| crystal | space group | functional | result |
|---|---|---|---|
| Ni₄Pd₅ | Immm | DFT-r2SCAN | distance to the convex hull 30 meV per atom; E_coh 4.33 eV/atom; D(E_F) 0.96 per eV per atom; γ_bare 20.25 mJ/(mol K²); ρ_calc 10.66 g/cm3 |
| ordered LaPt₂Ga₁.₅Al₀.₅ | P-4m2 | DFT-r2SCAN | distance to the convex hull 6 meV per atom; E_coh 5.37 eV/atom; D(E_F) 0.80 per eV per atom; γ_bare 9.45 mJ/(mol K²); ρ_calc 11.04 g/cm3; formation enthalpy with spin-orbit coupling -1.089 eV/atom |
| LiPaPt2P2 | P-3m1 | DFT-r2SCAN | distance to the convex hull 29 meV per atom; E_coh 5.37 eV/atom; D(E_F) 0.33 per eV per atom; γ_bare 4.68 mJ/(mol K²); ρ_calc 11.24 g/cm3; formation enthalpy with spin-orbit coupling -1.014 eV/atom |
| MnRhZn₆ | Fm-3m | DFT-r2SCAN | distance to the convex hull 29 meV per atom; E_coh 2.40 eV/atom; D(E_F) 0.43 per eV per atom; γ_bare 8.08 mJ/(mol K²); ρ_calc 8.41 g/cm3 |
| Y4Ni2Ag5 | P2/m | DFT-r2SCAN | distance to the convex hull 47 meV per atom; E_coh 3.94 eV/atom; D(E_F) 0.69 per eV per atom; γ_bare 17.8 mJ/(mol K²); ρ_calc 7.24 g/cm3 |
| Sc₄CoRh₂Ga | R-3m | DFT-r2SCAN | distance to the convex hull 55 meV per atom; E_coh 5.07 eV/atom; D(E_F) 0.43 per eV per atom; γ_bare 8.00 mJ/(mol K²); ρ_calc 6.29 g/cm3 |
| Ta₃CSb | Cmcm | DFT-r2SCAN | distance to the convex hull 192 meV per atom; E_coh 7.11 eV/atom; D(E_F) 0.42 per eV per atom; γ_bare 4.95 mJ/(mol K²); ρ_calc 13.87 g/cm3; formation enthalpy with spin-orbit coupling -0.311 eV/atom |
| SrIrZn₂ | Cmcm | DFT-r2SCAN | distance to the convex hull 25 meV per atom; E_coh 3.32 eV/atom; D(E_F) 0.55 per eV per atom; γ_bare 5.16 mJ/(mol K²); ρ_calc 7.98 g/cm3; formation enthalpy with spin-orbit coupling -0.336 eV/atom |